Q: What does PBEsol give for orthorhombic AlB5V4 (space group #38)?
A: The unit cell volume is 187.6 Å³ and the number of formula units Z is 2.

Task: estimate the r2SCAN+rVV10 result for rhombohedral Ba8I4P3Rh (space group #166).
Answer: unit cell volume (hexagonal axes) 1877 Å³ and number of formula units Z 3

Q: What does PBE give for orthorhombic In3P2Sb (space group #44)?
A: The unit cell volume (Z = 2) is 353.7 Å³.

Q: What does r²SCAN give for trigonal Al3MgO (space group #156)?
A: The unit cell volume is 287.2 Å³ and the number of formula units Z is 4.

Q: What does PBEsol give for hexagonal SiSnTi2 (space group #187)?
A: The unit cell volume is 68.46 Å³ and the number of formula units Z is 1.

Q: What does HSE06 give for CaSc2O4 (space group Cmcm)?
A: The unit cell volume is 331.0 Å³ and the number of formula units Z is 4.

Task: estimate the PBEsol result for In2GaAsBi2 (space group Cm).
Answer: unit cell volume 307.5 Å³ and number of formula units Z 2

Task: estimate the r²SCAN result for tetragonal B2GaMn5 (space group #140).
Answer: unit cell volume 346.9 Å³ and number of formula units Z 4

Q: What does PBE give for BaCu2O2 (space group I41/amd)?
A: The unit cell volume is 339.7 Å³ and the number of formula units Z is 4.

Task: estimate the LDA result for orthorhombic Ba4SeTe3 (space group #65).
Answer: unit cell volume 625.6 Å³ and number of formula units Z 2

Task: estimate the r2SCAN+rVV10 result for tetragonal CdMg4Se5 (space group #82).
Answer: unit cell volume 529.4 Å³ and number of formula units Z 2

Task: estimate the HSE06+D3 result for orthorhombic SbSeZr (space group #71).
Answer: unit cell volume (12 atoms) 262.4 Å³

Q: What does LDA give for cubic Al4NiPt3 (space group #229)?
A: The unit cell volume is 215.9 Å³, the number of atoms in the cell is 16 and the volume per atom is 13.49 Å³.

Task: estimate the r2SCAN+U+rVV10 result for tetragonal CuF4NO (space group #108).
Answer: unit cell volume 360.9 Å³ and number of formula units Z 4

Q: What does PET-MAD-S 1.6 (machine-learned potential) give for trigonal mercury(II) selenide (space group #154)?
A: The unit cell volume (6 atoms) is 167.9 Å³.

Q: What does CHGNet 0.3.0 (machine-learned potential) give for monoclinic europous iodide (space group #14)?
A: The unit cell volume (Z = 4) is 509.0 Å³.